Simulation summary

According to DFT-r2SCAN, Mg2Cu [Fddd] has an optical dielectric constant (real part, 633 nm) of -29 and an absorptive part ε_2 of the complex permittivity for 633 nm light of 12.

According to DFT-HSE06, Ba3Fe2O6 [P2_1/c] has a calculated E_gap of 4.45 eV.

At the DFT-PBEsol level, BaCaBiAsO6 [R3] shows an average electron effective mass of 0.44 m₀.

According to r2SCAN + spin-orbit coupling, electrons in wurtzite AlAs [P63mc] has a peak thermoelectric power factor per relaxation time at 300 K of 41 ×10¹⁰ W/(m K² s), a peak thermoelectric power factor per relaxation time at 600 K of 100 ×10¹⁰ W/(m K² s) and a peak thermoelectric power factor per relaxation time at 900 K of 170 ×10¹⁰ W/(m K² s).

According to PET-MAD-S 1.6+D3(BJ) (machine-learned potential), AgAuBr2Cl2 [P-1] (-4.5% biaxial strain in the (001) plane) has a lowest zone-center optical phonon frequency (negative if imaginary) of 28.60 cm⁻¹.

According to r2SCAN with HSE06's shift, amorphous silicon magnesium zirconium yttrium oxynitride (Si0.59Mg0.28Zr0.08Y0.05O1.34N0.237) (remark: a learned potential made the glass) has a calculated Tauc bandgap E_g of 4.874 eV and a real part of the refractive index at 633 nm of 1.709.

According to PBEsol on HSE06 bands + spin-orbit coupling, electron carriers in InAl3Sb4 [P-43m] has a maximum phonon energy of 40 meV.

According to r2SCAN+rVV10, the Ca3Mg2Cu2Sb4 (10-11) surface [P-3m1] (Cu termination above Sb, Ca, Mg and Sb) has an E_surf of 0.78 J m⁻².

According to DFT-r2SCAN, the ScB12/Si (110) interface has an interfacial energy σ of 1.29 J m⁻².

According to r2SCAN shifted to the HSE06 gap, Ag3IrF7 [Cm] has a calculated energy difference ΔE (absorption onset minus band gap) of 0.09 eV, an energy at which direct absorption first reaches 10 per micrometre of 2.06 eV, an optical absorption coefficient for vertical transitions at a wavelength of 589 nm of 14 per μm and an ideal solar cell efficiency η (thickness L = 0.5 μm, direct absorption) of 25.0 %.

According to DFT-r2SCAN, MnNi4Ga [C2/m] has a calculated E_gap of 0.00 eV.

According to DFT-r2SCAN, NaAg2PdCl8 [P2/m] has a d_NN(Pd–Cl) of 2.34 Å, a d_NN(Ag–Cl) of 2.52 Å and a d_NN(Na–Cl) of 2.66 Å.

At the DFT-r2SCAN level, lanthanum monosilicide [Cmcm] shows a La 5d electron count per atom (filled states) of 2.2, an E_F-referenced center of mass of the occupied La 5d partial DOS of -1.94 eV, a La 4f electron count per atom (filled states) of 0.1, an E_F-referenced center of mass of the occupied La 4f partial DOS of -1.56 eV, a Si 3p electron count per atom (filled states) of 2.8 and an E_F-referenced center of mass of the occupied Si 3p partial DOS of -2.55 eV.

At the SevenNet-l3i5 (machine-learned potential) level, La2AlTe [R-3m] (remark: doubtful: it relaxed to a cell whose proportions differ from the given one's by over 8%) shows a ΔH_f of -0.87 eV per atom.

At the DFT-HSE06 level, CaSiO3 [P21/c] shows a calculated minimum direct band gap of 6.75 eV and a calculated band-gap energy (incl. SOC) of 6.74 eV.

According to r2SCAN+U, MgNiF5 [P2_1/c] has a ΔE_hull of 44 meV atom⁻¹ and a theoretical density of 3.76 g/cm3.